DFT results

| Crystal | Space group | System | Functional | Remark | Result |
|---|---|---|---|---|---|
| iridium(III) selenide | R3̄c | free carriers (electrons) | r2SCAN with spin–orbit coupling | The undoped crystal's own electrons and holes change the coefficient by 10 μV/K or more up to 10¹⁸ per cm³ at 600 K and up to 10²⁰ at 900 K, and the second set's often at heavier doping and lower temperature too. Those values, of which some even have their sign reversed, hang on the gap, and on giving electrons and holes the same relaxation time. r2SCAN usually makes a gap too narrow. HSE06 gives these bands a gap of 1.07 eV | Seebeck coefficient at 600 K and a carrier concentration of 1e+18 cm⁻³ -317 μV K⁻¹; Seebeck coefficient at 600 K and a carrier concentration of 1e+19 cm⁻³ -514 μV K⁻¹; Seebeck coefficient at 600 K and a carrier concentration of 1e+20 cm⁻³ -328 μV K⁻¹; Seebeck coefficient at 600 K and a carrier concentration of 1e+21 cm⁻³ -160 μV K⁻¹ |
| Ca₂RuH₆ | Fm3̄m | free carriers (electrons) | r2SCAN with spin–orbit coupling | - | Seebeck coefficient at 600 K and a carrier concentration of 1e+18 cm⁻³ -634 μV K⁻¹; Seebeck coefficient at 600 K and a carrier concentration of 1e+19 cm⁻³ -436 μV K⁻¹; Seebeck coefficient at 600 K and a carrier concentration of 1e+20 cm⁻³ -243 μV K⁻¹; Seebeck coefficient at 600 K and a carrier concentration of 1e+21 cm⁻³ -87 μV K⁻¹ |
| SrInTaO₅ | C2/c | free carriers (electrons) | r2SCAN with spin–orbit coupling | - | Seebeck coefficient at 600 K and a carrier concentration of 1e+18 cm⁻³ -490 μV K⁻¹; Seebeck coefficient at 600 K and a carrier concentration of 1e+19 cm⁻³ -295 μV K⁻¹; Seebeck coefficient at 600 K and a carrier concentration of 1e+20 cm⁻³ -123 μV K⁻¹ |
| Sr(IO₃)₂·H₂O | C2/c | free carriers (electrons) | r2SCAN with spin–orbit coupling | - | Seebeck coefficient at 600 K and a carrier concentration of 1e+18 cm⁻³ -684 μV K⁻¹; Seebeck coefficient at 600 K and a carrier concentration of 1e+19 cm⁻³ -486 μV K⁻¹; Seebeck coefficient at 600 K and a carrier concentration of 1e+20 cm⁻³ -291 μV K⁻¹; Seebeck coefficient at 600 K and a carrier concentration of 1e+21 cm⁻³ -112 μV K⁻¹ |
| PbAl2S4 | Cccm | electrons | HSE06 with spin–orbit coupling | - | Seebeck coefficient at 600 K and a carrier concentration of 1e+18 cm⁻³ -610 μV K⁻¹; Seebeck coefficient at 600 K and a carrier concentration of 1e+19 cm⁻³ -413 μV K⁻¹; Seebeck coefficient at 600 K and a carrier concentration of 1e+20 cm⁻³ -220 μV K⁻¹; Seebeck coefficient at 600 K and a carrier concentration of 1e+21 cm⁻³ -74 μV K⁻¹ |
| KH3PO3F | P21/c | electrons | HSE06 with spin–orbit coupling | - | Seebeck coefficient at 600 K and a carrier concentration of 1e+18 cm⁻³ -715 μV K⁻¹; Seebeck coefficient at 600 K and a carrier concentration of 1e+19 cm⁻³ -517 μV K⁻¹; Seebeck coefficient at 600 K and a carrier concentration of 1e+20 cm⁻³ -319 μV K⁻¹; Seebeck coefficient at 600 K and a carrier concentration of 1e+21 cm⁻³ -127 μV K⁻¹ |
| ammonium metaarsenite | P2₁/c | free carriers (electrons) | r2SCAN with spin–orbit coupling | - | Seebeck coefficient at 600 K and a carrier concentration of 1e+18 cm⁻³ -723 μV K⁻¹; Seebeck coefficient at 600 K and a carrier concentration of 1e+19 cm⁻³ -525 μV K⁻¹; Seebeck coefficient at 600 K and a carrier concentration of 1e+20 cm⁻³ -329 μV K⁻¹; Seebeck coefficient at 600 K and a carrier concentration of 1e+21 cm⁻³ -149 μV K⁻¹ |
| BaCa₂(AsO₄)₂ | R3̄ | free carriers (electrons) | HSE06 with spin–orbit coupling | - | Seebeck coefficient at 600 K and a carrier concentration of 1e+18 cm⁻³ -475 μV K⁻¹; Seebeck coefficient at 600 K and a carrier concentration of 1e+19 cm⁻³ -280 μV K⁻¹; Seebeck coefficient at 600 K and a carrier concentration of 1e+20 cm⁻³ -112 μV K⁻¹ |
| Cu2ZnSiTe2S2 | C2 | electrons | HSE06 with spin–orbit coupling | - | Seebeck coefficient at 600 K and a carrier concentration of 1e+18 cm⁻³ -479 μV K⁻¹; Seebeck coefficient at 600 K and a carrier concentration of 1e+19 cm⁻³ -292 μV K⁻¹; Seebeck coefficient at 600 K and a carrier concentration of 1e+20 cm⁻³ -142 μV K⁻¹; Seebeck coefficient at 600 K and a carrier concentration of 1e+21 cm⁻³ -62 μV K⁻¹ |
| ordered Hf₀.₅Ti₀.₅Se₂ | P2/m | hole transport | r2SCAN with spin–orbit coupling | The undoped crystal's own electrons and holes change the coefficient by 10 μV/K or more up to 10¹⁹ per cm³ at 300 K, up to 10²⁰ at 600 K and up to 10²⁰ at 900 K, and the second set's often at heavier doping and lower temperature too. Those values hang on the overlap, and on giving electrons and holes the same relaxation time. r2SCAN can close a real gap. HSE06 gives these bands a gap of 0.27 eV | Seebeck coefficient at 600 K and a carrier concentration of 1e+18 cm⁻³ 14 μV K⁻¹; Seebeck coefficient at 600 K and a carrier concentration of 1e+19 cm⁻³ 21 μV K⁻¹; Seebeck coefficient at 600 K and a carrier concentration of 1e+20 cm⁻³ 72 μV K⁻¹; Seebeck coefficient at 600 K and a carrier concentration of 1e+21 cm⁻³ 55 μV K⁻¹ |
| praseodymium oxyiodide | P4/nmm | hole transport | r2SCAN with spin–orbit coupling | - | Seebeck coefficient at 600 K and a carrier concentration of 1e+18 cm⁻³ 675 μV K⁻¹; Seebeck coefficient at 600 K and a carrier concentration of 1e+19 cm⁻³ 478 μV K⁻¹; Seebeck coefficient at 600 K and a carrier concentration of 1e+20 cm⁻³ 285 μV K⁻¹; Seebeck coefficient at 600 K and a carrier concentration of 1e+21 cm⁻³ 114 μV K⁻¹ |
| Sr₆YAl(BO₃)₆ | R3̄ | free carriers (electrons) | r2SCAN with spin–orbit coupling | - | Seebeck coefficient at 600 K and a carrier concentration of 1e+18 cm⁻³ -500 μV K⁻¹; Seebeck coefficient at 600 K and a carrier concentration of 1e+19 cm⁻³ -305 μV K⁻¹; Seebeck coefficient at 600 K and a carrier concentration of 1e+20 cm⁻³ -129 μV K⁻¹; Seebeck coefficient at 600 K and a carrier concentration of 1e+21 cm⁻³ -27 μV K⁻¹ |
| Y(SeO₄)F | C2/m | free carriers (electrons) | r2SCAN with spin–orbit coupling | - | Seebeck coefficient at 600 K and a carrier concentration of 1e+18 cm⁻³ -651 μV K⁻¹; Seebeck coefficient at 600 K and a carrier concentration of 1e+19 cm⁻³ -454 μV K⁻¹; Seebeck coefficient at 600 K and a carrier concentration of 1e+20 cm⁻³ -269 μV K⁻¹; Seebeck coefficient at 600 K and a carrier concentration of 1e+21 cm⁻³ -120 μV K⁻¹ |
| Sr₂IrNbO₆ | C2/m | hole transport | r2SCAN with spin–orbit coupling | The undoped crystal's own electrons and holes change the coefficient by 10 μV/K or more up to 10¹⁸ per cm³ at 900 K, and the second set's often at heavier doping and lower temperature too. Those values hang on the gap, and on giving electrons and holes the same relaxation time. r2SCAN usually makes a gap too narrow. HSE06 gives these bands a gap of 2.55 eV | Seebeck coefficient at 600 K and a carrier concentration of 1e+18 cm⁻³ 807 μV K⁻¹; Seebeck coefficient at 600 K and a carrier concentration of 1e+19 cm⁻³ 609 μV K⁻¹; Seebeck coefficient at 600 K and a carrier concentration of 1e+20 cm⁻³ 411 μV K⁻¹; Seebeck coefficient at 600 K and a carrier concentration of 1e+21 cm⁻³ 214 μV K⁻¹ |
| AgAlGeTe₄ | I4̄ | free carriers (electrons) | r2SCAN with spin–orbit coupling | The undoped crystal's own electrons and holes change the coefficient by 10 μV/K or more up to 10¹⁸ per cm³ at 600 K and up to 10¹⁹ at 900 K, and the second set's often at heavier doping and lower temperature too. Those values hang on the gap, and on giving electrons and holes the same relaxation time. r2SCAN usually makes a gap too narrow. HSE06 gives these bands a gap of 0.88 eV | Seebeck coefficient at 600 K and a carrier concentration of 1e+18 cm⁻³ -437 μV K⁻¹; Seebeck coefficient at 600 K and a carrier concentration of 1e+19 cm⁻³ -280 μV K⁻¹; Seebeck coefficient at 600 K and a carrier concentration of 1e+20 cm⁻³ -114 μV K⁻¹; Seebeck coefficient at 600 K and a carrier concentration of 1e+21 cm⁻³ -62 μV K⁻¹ |
| AsOF | Cc | holes | HSE06 with spin–orbit coupling | - | Seebeck coefficient at 600 K and a carrier concentration of 1e+18 cm⁻³ 727 μV K⁻¹; Seebeck coefficient at 600 K and a carrier concentration of 1e+19 cm⁻³ 528 μV K⁻¹; Seebeck coefficient at 600 K and a carrier concentration of 1e+20 cm⁻³ 330 μV K⁻¹; Seebeck coefficient at 600 K and a carrier concentration of 1e+21 cm⁻³ 139 μV K⁻¹ |